| Compound | Symmetry | System | Method | Result | expt. |
|---|---|---|---|---|---|
| calcite-type MgCO3 | - | -1.5% biaxial strain in the (0001) plane | GLLB-SC | harmonic average of the effective mass of holes over crystal directions 3.592 m_0 | - |
| TiS | P-6m2, #187 | electrons in the conduction band | HSE06 + SOC | thermopower at 900 K for a doping level of 1e+18 cm⁻³ 32 μV K⁻¹; thermopower at 900 K for a doping level of 1e+19 cm⁻³ 31 μV K⁻¹; thermopower at 900 K for a doping level of 1e+20 cm⁻³ 27 μV K⁻¹; thermopower at 900 K for a doping level of 1e+21 cm⁻³ -19 μV K⁻¹ | - |
| Pt9In2Ga | P4/mmm, #123 | - | r2SCAN meta-GGA | ε_2^inter(0.5 eV) 29; ε_2^inter(0.75 eV) 27; ε_2^inter(1 eV) 28; ε_2^inter(1.25 eV) 24; ε_2^inter(1.5 eV) 26; ε_2^inter(2 eV) 40 | - |
| Cs2EuNb6Br18 | R-3, #148 | - | r2SCAN+rVV10 | convex hull distance ΔE_hull 0.0 meV/atom; cohesive energy of the solid 4.04 eV/atom; ρ 5.17 g/cc | - |
| TiS2 | C2/m, #12 | - | r2SCAN+rVV10 | ρ 2.60 g/cc; E_compound − E_competing phases 63 meV/atom; cohesive energy of the solid 5.14 eV/atom | TiS2 (CdI2 type, P-3m1): cohesive energy 326.2 kcal/mol, or 4.715 eV per atom; TiS2 (P-3m1): density 3.22 g/cm³ (293 K) |
| Rb2PbCl4 | Pbam | - | r2SCAN+rVV10 | mean Rb Bader volume 27.4 Å3; mean Pb Bader volume 24.9 Å3; mean Cl Bader volume 35.2 Å3 | - |
| BaGa2Al2 | I4/mmm | - | r2SCAN meta-GGA | magnitude of the Ga quadrupole coupling constant 28.6 MHz; highest-frequency Ga NQR line 14.3 MHz; aluminum electric field gradient (V_zz) -0.64 ×10²¹ V/m²; asymmetry parameter of the electric field gradient at Al 0.00; magnitude of the Al quadrupole coupling constant 2.27 MHz; highest-frequency Al NQR line 0.682 MHz | - |
| La2Au3Ga | Imm2, #44 | - | r2SCAN meta-GGA | plasma energy 3.61 eV; rms electron group velocity at E_F 4.24 ×10⁵ m/s; ρ_0λ product 16.7 ×10⁻¹⁶ Ω m²; lowest plasma frequency ω_p 3.44 eV; Drude plasma energy (maximum over directions) 3.89 eV; ρλ product along the best axis 14.5 ×10⁻¹⁶ Ω m² | - |
| K2NaAlP2(011) | Ibam, #72 | P termination above K, from the bulk band edges | r2SCAN+rVV10 | E_vac − E_VBM 3.89 eV | - |
| MnAs2O7 | P2_1, #4 | - | HSE06 hybrid DFT | maximum absolute local magnetic moment on Mn (atomic-sphere integration) 2.62 Bohr magnetons | - |
| Hf6WSi | Pm-3, #200 | - | MS-PBEl | heat of formation -0.01 eV/atom | - |
| La2Ag4Ga3Sn | P-4m2, #115 | - | r2SCAN meta-GGA | plasma energy 4.78 eV; rms electron group velocity at E_F 6.13 ×10⁵ m/s; ρ_0λ product 14.0 ×10⁻¹⁶ Ω m²; lowest plasma frequency ω_p 4.08 eV; Drude plasma energy (maximum over directions) 5.09 eV; ρλ product along the best axis 12.5 ×10⁻¹⁶ Ω m² | - |
| K2HOCl | P2_1/m, #11 | +2% uniaxial strain along [001], other dimensions held | r2SCAN meta-GGA | average nearest-neighbor distance 2.030 Å; d_min(Cl–first shell) 2.923 Å; longest Cl bond length in the first coordination shell 3.659 Å | - |
| ordered Mg0.75Zn0.25Se | R-3m, #166 | - | RS-DDH | calculated minimum direct band gap 2.228 eV | - |
| ordered Cd0.5Zn0.5Se | P3m1, #156 | - | r2SCAN+rVV10 | modulus of rigidity 19.4 GPa; E-modulus 52.4 GPa; transverse contraction ratio 0.35; ρ 5.50 g/cc; bulk modulus (K) 58.4 GPa; elastic anisotropy (universal index) 0.34 | - |
| Sr2ZrMoO6(100) | P2_1/c, #14 | on: cation | r2SCAN meta-GGA | energy of adsorption of CO at a metal or metalloid ion site -1.39 eV | - |